DFT results

* γ-trigermanium tetranitride: PBE unit cell volume (56 atoms) 570.9 Å³
* Cs2SnGeCl6 (Fm-3m): r2SCAN+rVV10 unit cell volume 1240 Å³, number of formula units Z 4, volume per atom 31.01 Å³
* Ru2NbO6 (ruthenium niobium oxide) (P-42_1m): r2SCAN unit cell volume (18 atoms) 197.6 Å³, volume per atom 10.98 Å³
* Sc2SiSe (I41/amd): r2SCAN+rVV10 unit cell volume (16 atoms) 325.4 Å³
* Ba2Zn4SiGe3O14 (Pm): r2SCAN unit cell volume 357.3 Å³, number of formula units Z 1
* CrMnSi2 (chromium manganese silicide) (P2_1): PBE unit cell volume 95.36 Å³, number of atoms in the cell 8
* ErCu2PuO2S2 (P4mm): r2SCAN unit cell volume 122.2 Å³, number of atoms in the cell 8
* CaNi3Si2 (calcium nickel silicide) (P6/mmm): SevenNet-l3i5 (machine-learned potential) unit cell volume 84.26 Å³, number of formula units Z 1
* 4H-stannic sulfide (P6_3mc): PBE+D3(BJ) unit cell volume 135.4 Å³, number of formula units Z 2
* Ti2NbAl5 intermetallic (P4/mmm): PET-OMAD-S (machine-learned potential) unit cell volume 126.0 Å³, number of formula units Z 1
* MgZnAg4Si2S8 (Amm2): r2SCAN unit cell volume 677.3 Å³, number of formula units Z 2
* hexagonal close-packed aluminium: CHGNet 0.3.0 (machine-learned potential) unit cell volume 33.25 Å³, number of atoms in the cell 2, volume per atom 16.62 Å³
* SrPdZn4 intermetallic (P-6m2): HSE12s unit cell volume 115.4 Å³, number of formula units Z 1, volume per atom 19.23 Å³
* tetragonal tin monophosphide: PBEsol unit cell volume (4 atoms) 86.25 Å³
* W2AlB2 (tungsten aluminum boride) (P4/mbm): r2SCAN unit cell volume 108.4 Å³, number of atoms in the cell 10
* Cd2MoO4(SeO3) (P2_1): r2SCAN unit cell volume (Z = 2) 348.9 Å³
* A-site-ordered perovskite LaCu3Ru4O12: r2SCAN unit cell volume 416.8 Å³, number of formula units Z 2
* CdCu6In intermetallic (P-6m2): LDA unit cell volume 104.3 Å³, number of atoms in the cell 8
* delafossite ScCuO2 (R-3m): SevenNet-0 (machine-learned potential) unit cell volume (hexagonal axes) 156.6 Å³, number of formula units Z 3
* La6RhCo intermetallic (R-3): SevenNet-0 (machine-learned potential) unit cell volume (hexagonal axes) 778.3 Å³, number of atoms in the cell 24
* HgAl2PbCl4 (mercury aluminum lead chloride) (C2/m): r2SCAN unit cell volume 420.9 Å³, number of atoms in the cell 16
* Hf5AgSn3 intermetallic (P6_3/mcm): r2SCAN unit cell volume (18 atoms) 378.2 Å³, volume per atom 21.01 Å³
* V2NiGe (P21/m): r2SCAN unit cell volume 101.8 Å³, number of formula units Z 2
* Ruddlesden-Popper barium orthoplumbate: PET-OMAD-S (machine-learned potential) unit cell volume (Z = 2) 247.0 Å³